According to r²SCAN, by a search for non-collinear orders, TlMnScSe3 (R3m) has a net magnetic moment (non-collinear calculation) of 0.00 μB per formula unit.

According to r²SCAN, by a search for non-collinear orders, TlMnRhSe3 (R3m, no. 160) has a net magnetic moment (non-collinear calculation) of 0.00 μB per formula unit.

According to r²SCAN, by a search for non-collinear orders, Mn2Ir4ZnGa (P4/mmm) has a net magnetic moment (non-collinear calculation) of 0.00 μB per formula unit.

At the r²SCAN+U, by a search for non-collinear orders level, iron(III) oxide (Fe2O3) (I2_12_12_1, no. 24) shows a net magnetic moment (non-collinear calculation) of 2.50 μB per formula unit.

According to r²SCAN+U, by a search for non-collinear orders, Na2MnScO3F (R3m, no. 160) has a net magnetic moment (non-collinear calculation) of 0.00 μB per formula unit.